Simulation summary

compound & symmetry & system & functional & incompressibility [GPa] \\
\hline
NiRu₂Ga₃ & Cmmm, No. 65 & - & DFT (r2SCAN) & 206 \\
LiNb₁₀O₁₈ & P2₁/c, No. 14 & - & DFT (r2SCAN) & 171 \\
Fe₃Pt₅ & Ibam, No. 72 & - & DFT (r2SCAN) & 224 \\
Cu₅Au₄Zn & C2/m, No. 12 & - & DFT (r2SCAN) & 154 \\
TlTiVO₅ & Pna2₁, No. 33 & - & r²SCAN+U & 57 \\
Hf3Ti3CoSb2 & P-62m & on the lattice of Hf3Zr3CoSb2 & DFT (r2SCAN) & 84 \\
La₃Mg₇Ga₄ & C2/m, No. 12 & - & DFT (r2SCAN) & 51 \\
ReBeCN & P63mc & - & DFT (r2SCAN) & 299 \\
Cu7GaAl4 & P-1 & - & DFT (r2SCAN) & 138 \\
lithium metagermanate & Cmc2₁, No. 36 & - & DFT (r2SCAN) & 76 \\
RbTb₂Ag₃Te₅ & Cmcm, No. 63 & - & r²SCAN+rVV10 & 37 \\
ScPt₈ & I4/mmm, No. 139 & - & r²SCAN+rVV10 & 258 \\